Crystal & Symmetry & Theory & Result \\
\hline
Rh4IrGa5 & P4/mmm & DFT (r2SCAN) & 4d orbital population per Rh atom (occupied states) 8.4; DOS-weighted average of E − E_F over occupied Rh 4d states -3.31 eV; 5d orbital population per Ir atom (occupied states) 8.1; DOS-weighted average of E − E_F over occupied Ir 5d states -3.68 eV; 4s orbital population per Ga atom (occupied states) 1.0; DOS-weighted average of E − E_F over occupied Ga 4s states -8.43 eV \\
MgAu4Zn5 & C2/m & DFT (r2SCAN) & 5d orbital population per Au atom (occupied states) 9.8; DOS-weighted average of E − E_F over occupied Au 5d states -5.17 eV; 3d orbital population per Zn atom (occupied states) 10; DOS-weighted average of E − E_F over occupied Zn 3d states -7.84 eV \\
Sc3Au2In2 & No. 65 & DFT (r2SCAN) & 5p orbital population per In atom (occupied states) 2.6; DOS-weighted average of E − E_F over occupied In 5p states -2.51 eV \\
HfZrSnC & No. 164 & DFT (r2SCAN) & 5d orbital population per Hf atom (occupied states) 3.0; 4d orbital population per Zr atom (occupied states) 3.0; DOS-weighted average of E − E_F over occupied Zr 4d states -2.84 eV; 5s orbital population per Sn atom (occupied states) 1.4; DOS-weighted average of E − E_F over occupied Sn 5s states -7.77 eV; 5p orbital population per Sn atom (occupied states) 2.8 \\
Y11Ta5O28 & Pm & DFT (r2SCAN) & 4d orbital population per Y atom (occupied states) 1.1; yttrium 4d band centre (filled states only, valence band top at zero) -5.43 eV; 5d orbital population per Ta atom (occupied states) 2.4; tantalum 5d band centre (filled states only, valence band top at zero) -6.43 eV; 2p orbital population per O atom (occupied states) 4.9; oxygen 2p band centre (filled states only, valence band top at zero) -5.04 eV \\
Ag2SbCl8 & No. 12 & r2SCAN+rVV10 & 4d orbital population per Ag atom (occupied states) 9.7; DOS-weighted average of E − E_F over occupied Ag 4d states -2.83 eV; 5s orbital population per Sb atom (occupied states) 1.3; DOS-weighted average of E − E_F over occupied Sb 5s states -11.22 eV; 5p orbital population per Sb atom (occupied states) 2.1; 3p orbital population per Cl atom (occupied states) 5.4 \\
Na2Ca3PbO6 & C2/m & DFT (r2SCAN) & 6s orbital population per Pb atom (occupied states) 1.1; lead 6s band centre (filled states only, valence band top at zero) -6.52 eV; 6p orbital population per Pb atom (occupied states) 1.0; lead 6p band centre (filled states only, valence band top at zero) -2.53 eV; 2p orbital population per O atom (occupied states) 5.2; oxygen 2p band centre (filled states only, valence band top at zero) -1.01 eV \\
Hf2TiPd4As4 & No. 6 & DFT (r2SCAN) & 5d orbital population per Hf atom (occupied states) 3.0; DOS-weighted average of E − E_F over occupied Hf 5d states -3.24 eV; 3d orbital population per Ti atom (occupied states) 2.9; DOS-weighted average of E − E_F over occupied Ti 3d states -2.23 eV; 4d orbital population per Pd atom (occupied states) 9.2; DOS-weighted average of E − E_F over occupied Pd 4d states -3.76 eV \\